Calculated properties

[rVV10] BaPb2C2O6F2 in R-3m, #166, nanosheet, 1 monolayer: cleavage energy E_cl = 0.6 J/m^2
[PET-OMat-S+D3(BJ) (machine-learned potential)] VTe2H in R3m, sheet, 3 layers: cleavage energy E_cl = 0.6 J/m^2